Calculated properties

SrLa2Te4 (Imma) was studied in r2SCAN+rVV10, where its energy separation between the two highest valence bands equals 0.00 eV. Within r²SCAN, orthorhombic Cs2F6Th (Immm) is found to have an energy separation between the two highest valence bands of 0.01 eV. tetragonal F7K3Pt (P4/mbm) was studied in r²SCAN, where its energy separation between the two highest valence bands equals 0.00 eV. Mg2SnGeP4 (I-4) was studied in r²SCAN, where its energy separation between the two highest valence bands equals 0.05 eV. Within r²SCAN, orthorhombic C2NiSr (Amm2) is found to have an energy separation between the two highest valence bands of 0.83 eV. triclinic AuCl6Pa (P-1) was studied in r2SCAN+rVV10, where its energy separation between the two highest valence bands equals 0.31 eV. triclinic C11H12FIN4O3 (P1) was studied in r2SCAN+rVV10, where its energy separation between the two highest valence bands equals 1.01 eV. trigonal Br9Rb3Tl2 (P-3m1) was studied in r2SCAN+rVV10, where its energy separation between the two highest valence bands equals 0.00 eV. tetragonal ordered Mg0.5Hg0.5SnP2 (I-4) was studied in r2SCAN+rVV10, where its energy separation between the two highest valence bands equals 0.00 eV. Within r2SCAN+rVV10, triclinic CdH2S2 (P-1) is found to have an energy separation between the two highest valence bands of 0.27 eV. rhombohedral ordered Cs0.5Rb0.375Na0.125Br (R-3m) was studied in r2SCAN+rVV10, where its energy separation between the two highest valence bands equals 0.00 eV. TlSrIO6 (P-31c) was studied in r²SCAN, where its energy separation between the two highest valence bands equals 0.00 eV. Pb2ZrTiO6 (P4mm) was studied in r²SCAN, where its energy separation between the two highest valence bands equals 0.00 eV. Within r²SCAN, orthorhombic F3KSr (Pnma) is found to have an energy separation between the two highest valence bands of 0.00 eV. orthorhombic ordered Rb0.5Li0.5AgBr2 (I222) was studied in r2SCAN+rVV10, where its energy separation between the two highest valence bands equals 1.41 eV. Within r²SCAN, BaZrF6 (R-3) is found to have an energy separation between the two highest valence bands of 0.01 eV. monoclinic Na3NpO6 (P21/c) was studied in r²SCAN, where its energy separation between the two highest valence bands equals 0.00 eV. trigonal O2SSc2 (P-3m1) was studied in r²SCAN, where its energy separation between the two highest valence bands equals 0.00 eV. orthorhombic C8H7F3O (P212121) was studied in r2SCAN+rVV10, where its energy separation between the two highest valence bands equals 0.00 eV. Within r²SCAN, monoclinic AgO8W2Y (P2/c) is found to have an energy separation between the two highest valence bands of 0.12 eV. WOF4 (I4) was studied in r2SCAN+rVV10, where its energy separation between the two highest valence bands equals 0.00 eV. Within r2SCAN+rVV10, triclinic C13H18N2O6 (P-1) is found to have an energy separation between the two highest valence bands of 0.19 eV. Within r2SCAN+rVV10, Fr2PdTe2 (Immm) is found to have an energy separation between the two highest valence bands of 0.05 eV. Within r²SCAN, monoclinic AsBa2F7 (C2/c) is found to have an energy separation between the two highest valence bands of 0.00 eV.